Simulation summary

We ran self-consistent phonons (a learned potential corrected by r2SCAN, on DFT's structure as the potential relaxed it when warm) on antifluorite Na2Se in #225 (temperature: 300) and found that its SCPH lattice vibrational free energy at room temperature (r2SCAN-corrected machine-learned force field) is -31.9 meV atom⁻¹, its vibrational entropy at 300 K by SCPH in a potential corrected to r2SCAN is 109.2 J/(mol K) and its temperature above which the structure is dynamically stable by SCPH with a machine-learning potential corrected to r2SCAN is 0.0 K. When cubic perovskite CsPbF3 (temperature: 300) is calculated with self-consistent phonons (a learned potential corrected by r2SCAN, on DFT's structure as the potential relaxed it when warm), the SCPH lattice vibrational free energy at room temperature (r2SCAN-corrected machine-learned force field) is -67.6 meV atom⁻¹, the vibrational entropy at 300 K by SCPH in a potential corrected to r2SCAN is 223.5 J/(mol K) and the temperature above which the structure is dynamically stable by SCPH with a machine-learning potential corrected to r2SCAN is 280 K.